HSE06 gives MgV3O8 in C2/c a computed band gap of 2.9 eV.

r2SCAN predicts that Sr2Ir3 in Cmce has an interband ε2 (0.5 eV) of 50, an interband ε2 (0.75 eV) of 36, an interband ε2 (1 eV) of 18, an interband ε2 (1.25 eV) of 18, an interband ε2 (1.5 eV) of 23 and an interband ε2 (2 eV) of 18.

r2SCAN gives SrIrInGa intermetallic in R3m, No. 160 an electrons per atom (filled shells, Ga 4s) of 1.2, a band centre from the Fermi level (filled shells, Ga 4s) of -6.74 eV, an electrons per atom (filled shells, Ga 4p) of 2.3 and a band centre from the Fermi level (filled shells, Ga 4p) of -3.14 eV.

r2SCAN shifted to the HSE06 gap + SOC predicts that silver bismuth aluminum sulfide (Ag₂BiAlS₄) in Pmn2₁, No. 31 has a refractive index at long wavelengths of 2.68, an electronic permittivity of 7.16, a refractive index at 589 nm of 3.36, a birefringence at long wavelengths of 0.381, a birefringence at 589 nm of 1.074 and an onset of direct absorption at 1 per μm of 1.99 eV.

r2SCAN+rVV10 gives NaCl·2H2O in P21/c an electron mass (along b) of 0.47 m_e, an electron mass (at 13° from the normal to the ab plane) of 0.48 m_e and an electron mass (at 13° from a) of 0.50 m_e.

r2SCAN predicts that copper iridium oxide (CuIrO₂) in P2/m, No. 10 has a volume of 11 Å³ per atom.

r2SCAN shifted to the HSE06 gap predicts that N1 Na1 O1 Th1 in R3̄m, No. 166 has a refractive index at 589 nm (across c) of 2.34 and a refractive index at 589 nm (along c) of 2.26.

r2SCAN+rVV10 gives CsNaIn₂Bi₂ intermetallic in P3̄m1, No. 164 a volume of 35 Å³ per atom.

r2SCAN predicts that SrPdGe in P213 has a nearest neighbours (Pd–Ge) of 2.41 Å and a nearest neighbours (Sr–Pd) of 3.25 Å.

r2SCAN predicts that La12ScAl3 in P4/mmm has an electrons per atom (filled shells, Al 3p) of 2.1 and a band centre from the Fermi level (filled shells, Al 3p) of -1.20 eV.

r2SCAN predicts that ScRuZn₂ intermetallic in I4/mmm, No. 139 has an interband ε2 (0.5 eV) of 7.7, an interband ε2 (0.75 eV) of 4.4, an interband ε2 (1 eV) of 4.0, an interband ε2 (1.25 eV) of 6.9, an interband ε2 (1.5 eV) of 13 and an interband ε2 (2 eV) of 15.

r2SCAN predicts that Zr6MoIr5 in Cmmm has a formation energy of -0.8 eV per atom.